Calculated properties

Q: What does r2SCAN+rVV10 give for C21H16Cl2O (space group P-1)?
A: The mean Bader basin volume (C) is 10.2 Å³, the mean Bader basin volume (H) is 6.7 Å³, the mean Bader basin volume (O) is 17.5 Å³ and the mean Bader basin volume (Cl) is 30.7 Å³.

Task: estimate the r2SCAN+rVV10 result for francium copper neptunium telluride (FrCuNpTe3) (space group Cmcm).
Answer: mean Bader basin volume (Fr) 43.1 Å³, mean Bader basin volume (Cu) 16.5 Å³, mean Bader basin volume (Np) 21.8 Å³ and mean Bader basin volume (Te) 43.7 Å³

Task: estimate the r2SCAN+U result for barium manganese titanium oxide (BaMn3Ti18O38) (space group P-1).
Answer: mean Bader basin volume (Ba) 21.0 Å³, mean Bader basin volume (Mn) 10.9 Å³, mean Bader basin volume (Ti) 7.1 Å³ and mean Bader basin volume (O) 12.6 Å³

Task: estimate the r2SCAN+rVV10 result for C2H10ClFeN6O3S2 (space group P-1).
Answer: mean Bader basin volume (Fe) 11.6 Å³, mean Bader basin volume (C) 6.2 Å³, mean Bader basin volume (O) 17.5 Å³, mean Bader basin volume (N) 15.0 Å³, mean Bader basin volume (H) 2.9 Å³ and mean Bader basin volume (S) 29.4 Å³

Task: estimate the r2SCAN result for LaHf2Ni9 intermetallic (space group R-3m).
Answer: mean Bader basin volume (La) 18.7 Å³, mean Bader basin volume (Hf) 13.6 Å³ and mean Bader basin volume (Ni) 13.0 Å³

Task: estimate the r2SCAN result for HfV2 intermetallic (space group I4/mmm).
Answer: mean Bader basin volume (Hf) 18.1 Å³ and mean Bader basin volume (V) 16.9 Å³

Q: What does r2SCAN+U give for Na2CrMoO4 (space group P2/m)?
A: The mean Bader basin volume (Na) is 7.6 Å³, the mean Bader basin volume (Cr) is 8.0 Å³, the mean Bader basin volume (Mo) is 12.4 Å³ and the mean Bader basin volume (O) is 13.0 Å³.

Task: estimate the r2SCAN result for hafnium vanadium nitride (Hf5VN6) (space group C2/m).
Answer: mean Bader basin volume (Hf) 10.9 Å³, mean Bader basin volume (V) 9.3 Å³ and mean Bader basin volume (N) 12.0 Å³

Task: estimate the r2SCAN result for Sc4SnSiN (space group Cmcm).
Answer: mean Bader basin volume (Sc) 11.7 Å³, mean Bader basin volume (Sn) 38.8 Å³, mean Bader basin volume (Si) 35.6 Å³ and mean Bader basin volume (N) 13.7 Å³

Task: estimate the r2SCAN+U result for gallium titanium vanadium oxide (GaTiV2O6) (space group R3).
Answer: mean Bader basin volume (Ga) 7.2 Å³, mean Bader basin volume (Ti) 7.2 Å³, mean Bader basin volume (V) 8.5 Å³ and mean Bader basin volume (O) 11.8 Å³

Q: What does r2SCAN+U give for gallium vanadium oxide (Ga4V2O9) (space group P-3c1)?
A: The mean Bader basin volume (Ga) is 7.1 Å³, the mean Bader basin volume (V) is 7.9 Å³ and the mean Bader basin volume (O) is 11.5 Å³.

Q: What does r2SCAN give for Ti3TaCo2 (space group P4/mmm)?
A: The mean Bader basin volume (Ti) is 10.5 Å³, the mean Bader basin volume (Ta) is 22.7 Å³ and the mean Bader basin volume (Co) is 17.1 Å³.

Task: estimate the r2SCAN result for MgPd3Ag2 intermetallic (space group Cmmm).
Answer: mean Bader basin volume (Mg) 5.4 Å³, mean Bader basin volume (Pd) 19.2 Å³ and mean Bader basin volume (Ag) 16.2 Å³

Q: What does r2SCAN give for Mn7GeN2 (space group P4/mmm)?
A: The mean Bader basin volume (Mn) is 12.3 Å³, the mean Bader basin volume (Ge) is 21.1 Å³ and the mean Bader basin volume (N) is 9.8 Å³.

Q: What does r2SCAN+rVV10 give for bismuth iridium telluride (BiIrTe) (space group P2_1/c)?
A: The mean Bader basin volume (Bi) is 25.0 Å³, the mean Bader basin volume (Ir) is 21.8 Å³ and the mean Bader basin volume (Te) is 26.1 Å³.

Q: What does r2SCAN+U give for KFePdF6 (space group P312)?
A: The mean Bader basin volume (K) is 20.7 Å³, the mean Bader basin volume (Fe) is 7.3 Å³, the mean Bader basin volume (Pd) is 15.7 Å³ and the mean Bader basin volume (F) is 16.2 Å³.

Task: estimate the r2SCAN result for Zn3(OH)2F4 (space group Pnnm).
Answer: mean Bader basin volume (Zn) 8.8 Å³, mean Bader basin volume (O) 13.3 Å³, mean Bader basin volume (H) 2.0 Å³ and mean Bader basin volume (F) 13.1 Å³

Task: estimate the r2SCAN result for LaRhPdAl2 (space group P4/nmm).
Answer: mean Bader basin volume (La) 21.6 Å³, mean Bader basin volume (Pd) 31.0 Å³, mean Bader basin volume (Rh) 24.9 Å³ and mean Bader basin volume (Al) 9.3 Å³

Task: estimate the r2SCAN result for ScCo5Zn7 (space group Imm2).
Answer: mean Bader basin volume (Sc) 11.4 Å³, mean Bader basin volume (Co) 13.0 Å³ and mean Bader basin volume (Zn) 13.9 Å³

Task: estimate the r2SCAN+rVV10 result for cesium indium oxide (Cs3InO3) (space group C2/m).
Answer: mean Bader basin volume (Cs) 33.6 Å³, mean Bader basin volume (In) 15.9 Å³ and mean Bader basin volume (O) 18.4 Å³

Task: estimate the r2SCAN+rVV10 result for yttrium indium telluride (YInTe2) (space group R-3m).
Answer: mean Bader basin volume (Y) 16.7 Å³, mean Bader basin volume (In) 29.4 Å³ and mean Bader basin volume (Te) 43.4 Å³

Q: What does r2SCAN give for sodium cadmium phosphate (space group Pnma)?
A: The mean Bader basin volume (Na) is 8.3 Å³, the mean Bader basin volume (Cd) is 15.2 Å³, the mean Bader basin volume (P) is 2.9 Å³ and the mean Bader basin volume (O) is 15.7 Å³.

Task: estimate the r2SCAN result for scandium iridium silicide (Sc3Ir7Si4) (space group C2/m).
Answer: mean Bader basin volume (Sc) 10.1 Å³, mean Bader basin volume (Ir) 20.6 Å³ and mean Bader basin volume (Si) 9.7 Å³

Q: What does r2SCAN+U give for Fe2OF3 (space group Amm2)?
A: The mean Bader basin volume (Fe) is 8.6 Å³, the mean Bader basin volume (O) is 13.6 Å³ and the mean Bader basin volume (F) is 12.9 Å³.